Simulation summary

monoclinic TiSn3S4Te4 (space group C2/m) by r2SCAN meta-GGA => D(E) averaged from about 0.4 eV below to about 0.4 eV above EF 0.341 states/eV per atom
Ti6ZnSn (space group P4/mmm), 1 + 1 superlattice by AM05 => D(E) averaged from about 0.4 eV below to about 0.4 eV above EF 1.297 states/eV per atom
Ti2MnPt2PdAl2 (space group P-4m2), neutral Al vacancy, 32-atom cell by BEEF-vdW => D(E) averaged from about 0.4 eV below to about 0.4 eV above EF 0.561 states/eV per atom
La4CuO7 (space group C2/m), at 20 GPa by r2SCAN meta-GGA => D(E) averaged from about 0.4 eV below to about 0.4 eV above EF 0.056 states/eV per atom
Y2AuAg3 (space group P4mm), Ca substituting for Y (next to 6 Ag and 4 Au), 1 in 8 by AM05 => D(E) averaged from about 0.4 eV below to about 0.4 eV above EF 0.382 states/eV per atom
orthorhombic ZrTaSiGe3 (space group Pmm2), (1,1) superlattice by r2SCAN meta-GGA => D(E) averaged from about 0.4 eV below to about 0.4 eV above EF 0.456 states/eV per atom
tetragonal aluminum (Al) (space group I4/mmm), point defect Pb_Al, on 1 of 36 sublattice sites by TPSS => D(E) averaged from about 0.4 eV below to about 0.4 eV above EF 0.390 states/eV per atom
rhombohedral Pt3NiCuAl3 (space group R3), neutral point defect Pt_Al, cell size N_atoms = 32 by HSE06 hybrid DFT => D(E) averaged from about 0.4 eV below to about 0.4 eV above EF 0.300 states/eV per atom
tetragonal Re3Pb (space group P4mm) by GGA-PBEsol => D(E) averaged from about 0.4 eV below to about 0.4 eV above EF 0.801 states/eV per atom
monoclinic SrFeAl2 (space group P2_1/m) by optB88-vdW => D(E) averaged from about 0.4 eV below to about 0.4 eV above EF 1.046 states/eV per atom, maximum local spin moment 1.633 Bohr magnetons
HfInN2 (space group P4/nmm), 2 + 2 superlattice by HSE06 hybrid DFT => D(E) averaged from about 0.4 eV below to about 0.4 eV above EF 0.134 states/eV per atom
Sb3S2 (space group R-3m) by r2SCAN meta-GGA => D(E) averaged from about 0.4 eV below to about 0.4 eV above EF 0.499 states/eV per atom
tetragonal YRh4Ge2 (space group P4_2/mnm), point defect Pt_Rh, on 1 of 16 sublattice sites by r2SCAN meta-GGA => D(E) averaged from about 0.4 eV below to about 0.4 eV above EF 0.608 states/eV per atom
monoclinic Mg4Pd3AuAl2 (space group C2) by optB86b-vdW => D(E) averaged from about 0.4 eV below to about 0.4 eV above EF 0.361 states/eV per atom
orthorhombic HfZrTi6N8 (space group Fmmm) by revTPSS => D(E) averaged from about 0.4 eV below to about 0.4 eV above EF 0.399 states/eV per atom
tetragonal Cs2IrClBr5 (space group I4mm), neutral point defect V_Cs, cell size N_atoms = 36 by DFT-LDA => D(E) averaged from about 0.4 eV below to about 0.4 eV above EF 0.869 states/eV per atom, spin polarization ratio near the Fermi energy -23.46 %, net magnetic moment of the simulation cell (spin only) 4.842 Bohr magnetons, maximum local spin moment 0.616 Bohr magnetons